First-principles data

crystal; space group; method; result
Hg₄S₂SeTe; P3m1; PBEsol; "unit-cell volume 227.1 Å³; number of formula units Z 1"
Ag₃TeS; R3̄; r2SCAN; "volume of the conventional unit cell (hexagonal axes) 654.6 Å³; number of formula units Z 6"
SnGe; C2/m; PET-OMat-S (machine-learned potential); unit cell volume (16 atoms) 479.1 Å³
orthorhombic Sb₂Se₃; -; rev-vdW-DF2; "cell volume V 547.2 Å³; number of atoms in the cell 20; volume per atom 27.36 Å³"
In₃Al₃GaSbAs₆; Cm; HSE06; "unit cell volume 725.9 Å³; number of formula units Z 2; volume per atom 25.93 Å³"
Cu₂InAlO₄; C2/m; MACE-MPA-0+D3(BJ) (machine-learned potential); "unit cell volume 192.4 Å³; number of atoms in the cell 16; volume per atom 12.02 Å³"
ScCu₃; R3̄m; r2SCAN; "cell volume V (hexagonal axes, Z = 9) 509.4 Å³; volume per atom 14.15 Å³"
C₇H₆N₆O₂; P1̄; r2SCAN+rVV10; "cell volume V 414.1 Å³; number of atoms in the cell 42; volume per atom 9.860 Å³"